Computed values

With PBEsol, we obtain for AlW$_{2}$ [I4/mmm, no. 139] (remark: without LO-TO splitting) a highest optical phonon frequency at Γ of 347 cm⁻¹.
With r2SCAN with spin–orbit coupling, we obtain for hole-type charge carriers in BeCdTe$_{2}$ [Pmn2$_{1}$, no. 31] a thermopower S with 1e+18 carriers/cm³ at 900 K of 601 μV/K, a thermopower S with 1e+19 carriers/cm³ at 900 K of 404 μV/K, a thermopower S with 1e+20 carriers/cm³ at 900 K of 218 μV/K and a thermopower S with 1e+21 carriers/cm³ at 900 K of 72 μV/K.